Computed values

1. FeTi2O5 (Cmcm): r2SCAN+U zz component of the Fe electric-field-gradient tensor in its principal axis system 18.5 ×10²¹ V/m², Fe-site field-gradient asymmetry parameter 0.20, zz component of the Ti electric-field-gradient tensor in its principal axis system 1.23 ×10²¹ V/m², Ti-site field-gradient asymmetry parameter 0.71, Ti quadrupolar coupling magnitude 7.33 MHz, highest-frequency Ti NQR line 1.49 MHz
2. ZnGeTeO6 (No. 163): r²SCAN B/G 2.30, P-wave velocity V_P 6.27 km s⁻¹, transverse acoustic velocity 3.29 km s⁻¹, mean sound velocity v_m 3.68 km s⁻¹, Θ_D 496 K, amorphous limit of the lattice thermal conductivity 1.5 W/m-K
3. Ca3La4O9 (No. 146): r²SCAN (remark: has imaginary modes; without LO-TO splitting) top zone-centre optical mode 603 cm⁻¹
4. monoclinic ZrO2 (P21/c), C on O's site next to Hf on Zr's site: PBE0 (remark: C_O–Hf_Zr(+6) may not be converged; C_O(+6) may not be converged) E_b (positive means attraction) for (C_O-Hf_Zr) (q = +6) formed from C_O (q = +6) + Hf_Zr (q = 0) 0.06 eV